DFT results

| formula | space group | method | reflectance trough wavelength [nm] | reflectivity at the bottom of the spectral dip [%] |
|---|---|---|---|---|
| tetragonal CaPt₃P | I4mm | DFT (r2SCAN) | 500 | 44 |
| Y3Te2S2 | C2/m | r2SCAN+rVV10 | 720 | 15 |
| hexagonal Mg₆PdSb₂ | P-62m | DFT (r2SCAN) | 410 | 46 |
| cubic Cs₂AgAuCl₆ | Fm-3m | r2SCAN+rVV10 | 410 | 2 |
| hexagonal HoPtIn | P-62m | DFT (r2SCAN) | 700 | 44 |
| HfTiRh4Zn2 | P4/mmm | DFT (r2SCAN) | 520 | 35 |
| V3WCr | C2/m | DFT (r2SCAN) | 420 | 54 |
| tetragonal LaRh₂Ge₂ | I4/mmm | DFT (r2SCAN) | 550 | 41 |
| tetragonal Y₂MgCBi | P4/mmm | DFT (r2SCAN) | 650 | 38 |
| tetragonal Sc₃SnO | P4/mbm | DFT (r2SCAN) | 520 | 35 |
| hexagonal ErPdSn | P-62m | DFT (r2SCAN) | 470 | 41 |
| Mg3In4Ga | C2/m | DFT (r2SCAN) | 750 | 78 |